First-principles data

When CdGeAs₂(101) deposited on CdSiAs₂(101), coincidence cell 2 is calculated with r2SCAN+rVV10, the interfacial separation energy per unit area is 1.49 J/m^2, the minimum film–substrate interatomic distance is 2.35 angstrom and the dipole at the interface is -0.02 eV. We ran r²SCAN on La₃In₂Al₄ (C2/m) and found that its electric field gradient Vzz at In is 1.94 ×10²¹ V/m², its indium electric field gradient (EFG) asymmetry parameter is 0.32, its magnitude of CQ(In) is 36.2 MHz and its highest-frequency In NQR line is 5.98 MHz. When PdSO₄ (C2/c) is calculated with r²SCAN (remark: without LO-TO splitting), the maximum zone-center phonon frequency (no LO-TO splitting) is 1140 1/cm. We ran r²SCAN on AcMnN₂ (P1) and found that its bulk elastic modulus is 119 GPa. When MoH₂Br₆ (P1̄) is calculated with r2SCAN+U+rVV10 shifted to the HSE06 gap, the 589 nm refractive index for polarization 36° off the c-axis is 2.15, the index of refraction at 38° to the b-axis for a wavelength of 589 nm is 2.06 and the index of refraction at 23° to the a-axis for a wavelength of 589 nm is 2.09. We ran r2SCAN+rVV10 with HSE06 band edges on Te on S's site in Cu2Al2Te3S (C2) (in the growth that favours it most) and found that its defect formation energy at mid-gap is -0.05 eV. When Pd₄AgZn₁₅ (P4/mmm) is calculated with r²SCAN, the first-neighbor distance r(Pd–Zn) is 2.68 angstrom, the Zn–Zn nearest-neighbor distance is 2.68 angstrom and the first-neighbor distance r(Ag–Zn) is 2.72 angstrom. When BeHgZn₂S₄ (R3m) (-0.75% strain applied along the [11̄00] axis) is calculated with PBEsol, the softest optical mode frequency at q = 0 (negative if unstable) is 28.78 1/cm. We ran r²SCAN on Ca₂Co₁₇ (R3̄m) and found that its ρ × λ (worst axis) is 17.1 ×10⁻¹⁶ Ω m² and its degree of spin polarization of the current is 89 %. We ran r²SCAN on Ru₂AlGe (P4/mmm) and found that its 4p orbital population per Ge atom (occupied states) is 2.5 and its band center ε_4p − EF of occupied Ge states is -4.63 eV. We ran r²SCAN on a neutral Mn vacancy in MnV2Se3 (P63/mcm) (Mn-rich) and found that its formation energy is 1.32 eV. When the F-F pair (Fᵢ–Fᵢ) in bixbyite In₂O₃ is calculated with HSE06 (remark: F_i–F_i can rearrange into a lower defect; shallow levels aren't counted), the lowest charge at which the defect is stable is -2 e.